Calculated properties

* monoclinic Pb3Y4Si5 [C2]: r²SCAN conventional cell volume (24 atoms) 582.8 Å³
* SrZn2As2 [P-3m1]: r²SCAN unit-cell volume 111.8 Å³, number of formula units Z 1
* monoclinic SnHfCl8 [P2]: PET-MAD-S 1.6+D3(BJ) (machine-learned potential) cell volume 269.9 Å³, number of atoms in the cell 10
* trigonal WTiC [P3m1]: PBEsol unit cell volume 36.89 Å³, number of atoms in the cell 3
* cubic thallium tantalum selenide (Tl3TaSe4) [I-43m]: PBE conventional cell volume 524.6 Å³, number of atoms in the cell 16
* orthorhombic GaAg3Mg2 [Cmmm]: r²SCAN cell volume V (Z = 4) 419.5 Å³, volume per atom 17.48 Å³
* tetragonal Al4Ir5Hf [P4/mmm]: mBEEF unit-cell volume (Z = 1) 137.8 Å³
* rhombohedral lead tellurite (PbTeO3) [R3m]: r²SCAN cell volume (hexagonal axes, Z = 3) 297.4 Å³
* V2Se5 [I4/mmm]: PET-OMat-S (machine-learned potential) cell volume V (14 atoms) 495.1 Å³
* orthorhombic tin selenide (SnSe) [Fmm2]: r2SCAN+rVV10 volume of the unit cell 460.0 Å³, number of formula units Z 8, volume per atom 28.75 Å³
* D8m pentavanadium trisilicide: PBE0 unit-cell volume 403.2 Å³, number of atoms in the cell 32, volume per atom 12.60 Å³
* PtS [P42/mmc]: BEEF-vdW volume of the unit cell 77.36 Å³, number of atoms in the cell 4
* orthorhombic FeCrB8 [P21212]: r²SCAN unit cell volume (20 atoms) 145.8 Å³, volume per atom 7.290 Å³
* ScAlGa2O6 [Cm]: PBEsol unit cell volume (Z = 2) 206.2 Å³
* trigonal B3Sb2As [P3m1]: r²SCAN unit cell volume (6 atoms) 100.2 Å³, volume per atom 16.70 Å³
* monoclinic V7HfGd7SiO32 [Cm]: HSE06 volume of the unit cell (Z = 2) 1280 Å³, volume per atom 13.33 Å³